First-principles data

| compound | symmetry | theory | result |
|---|---|---|---|
| ErCrB4 | Pbam | r²SCAN | volume of the conventional unit cell 231.1 Å³; number of atoms in the cell 24 |
| Ba3Zn11 | Immm | r²SCAN | cell volume V 631.7 Å³; number of formula units Z 2 |
| TaO2 | R-3m | rVV10 | unit cell volume (hexagonal axes) 228.1 Å³; number of formula units Z 6; volume per atom 12.67 Å³ |
| TiGaBiS5 | C2/m | r2SCAN+rVV10 | unit cell volume (32 atoms) 734.1 Å³ |
| Zr3Ca4O10 | I4/mmm | r2SCAN+rVV10 | conventional cell volume 475.0 Å³; number of formula units Z 2 |
| Ta2Hf2CN | Cmmm | optB88-vdW | unit cell volume 177.0 Å³; number of atoms in the cell 12 |
| ordered Ge0.25Si0.75 | P3m1 | mBEEF | conventional cell volume 81.71 Å³; number of atoms in the cell 4 |
| Bi4PdRh | P4/mmm | r²SCAN | unit cell volume (Z = 1) 153.4 Å³; volume per atom 25.57 Å³ |